InVO4 [Cmcm], (110) surface, ending in O over V and 2 O / r2SCAN meta-GGA / outer atoms move out from slab middle (O) -0.18 Å
NdRh2Si2 [I4/mmm], (101) surface, ending in Si over Rh / r2SCAN meta-GGA / outer atoms move out from slab middle (Si) 0.03 Å
Gd2Mo3O12 (gadolinium molybdate) [#113], (201) surface, outermost layer O (out of 3 O), subsurface O, O, Gd, 2 O (out of 3 O) and O / r2SCAN meta-GGA / outer atoms move out from slab middle (O) 0.00 Å
Au2SnF8(1-11) surface [#2], outermost layer F, subsurface F and AuF / r2SCAN+rVV10 / outer atoms move out from slab middle (F) -0.23 Å
Ca2Ir2Si(11-1) surface [#15], outermost layer Ca, subsurface Si / r2SCAN meta-GGA / outer atoms move out from slab middle (Ca) 0.00 Å
FeSi-type PtAl(110) surface, outermost layer Al, subsurface PtAl / r2SCAN meta-GGA / outer atoms move out from slab middle (Al) -0.20 Å
Pd2P2O7 (palladium pyrophosphate) [#15], (100) surface, outermost layer a half layer of Pd, subsurface O / r2SCAN meta-GGA / outer atoms move out from slab middle (Pd) -0.67 Å
gamma-lithium iodate(010) surface, outermost layer O, subsurface O / r2SCAN meta-GGA / outer atoms move out from slab middle (O) -0.51 Å
GdScO3 [Pnma], (100) surface, ending in 2 O over GdO / r2SCAN meta-GGA / outer atoms move out from slab middle (O) -0.30 Å
ScNi2Si2(103) surface [#139], outermost layer Ni, subsurface Si / r2SCAN meta-GGA / outer atoms move out from slab middle (Ni) -0.32 Å
Sc7AsS5(130) surface [#63], outermost layer ScAs (out of Sc3As), subsurface 2 Sc (out of Sc3As) and 2 S / r2SCAN meta-GGA / outer atoms move out from slab middle (As) 0.00 Å / outer atoms move out from slab middle (Sc) -0.33 Å
Fe3O4 (ferroferric oxide) [#74], (110) surface, outermost layer a half layer of Fe, subsurface Fe2O4 / r2SCAN meta-GGA / outer atoms move out from slab middle (Fe) -0.41 Å
D019 Ti3In [P63/mmc], (0001) surface, ending in Ti3In over Ti3In / r2SCAN meta-GGA / outer atoms move out from slab middle (Ti) -0.11 Å / outer atoms move out from slab middle (In) 0.16 Å
Ag3BiTe4(100) surface [#12], outermost layer a half layer of Ag, subsurface Te / r2SCAN+rVV10 / outer atoms move out from slab middle (Ag) -1.44 Å
CaMg5As4(10-10) surface [#164], outermost layer a half layer of CaMg, subsurface Mg2As2 / r2SCAN meta-GGA / outer atoms move out from slab middle (Ca) -0.28 Å / outer atoms move out from slab middle (Mg) -0.81 Å
Li3In2(0001) surface [#166], outermost layer a half layer of Li, subsurface Li and In / r2SCAN meta-GGA / outer atoms move out from slab middle (Li) -0.43 Å
Ca2AgSi3(010) surface [#69], outermost layer a half layer of Ca, subsurface AgSi3 / r2SCAN meta-GGA / outer atoms move out from slab middle (Ca) -0.38 Å
ordered MgSn0.5Ge0.5N2(110) surface [#31], outermost layer SnN, subsurface Mg / r2SCAN meta-GGA / outer atoms move out from slab middle (N) -0.01 Å / outer atoms move out from slab middle (Sn) -0.25 Å
MgP2 [P43212], (100) surface, ending in P over P and Mg / r2SCAN meta-GGA / outer atoms move out from slab middle (P) -0.43 Å
Ni2V2O7 [P21/c], (100) surface, ending in O over O / r2SCAN+U / outer atoms move out from slab middle (O) 0.02 Å
HfSi [Cmcm], (010) surface, ending in Si over Hf / r2SCAN meta-GGA / outer atoms move out from slab middle (Si) -0.01 Å
CuMnHfSe4(011) surface [#74], outermost layer a half layer of Mn, subsurface Cu / r2SCAN meta-GGA / outer atoms move out from slab middle (Mn) -0.66 Å
LaPdAs(10-10) surface [#194], outermost layer a half layer of La, subsurface PdAs / r2SCAN meta-GGA / outer atoms move out from slab middle (La) -0.36 Å
Cs2HfI6 [Fm-3m], (110) surface, ending in half a plane of I over Cs2HfI2 / r2SCAN+rVV10 / outer atoms move out from slab middle (I) -0.02 Å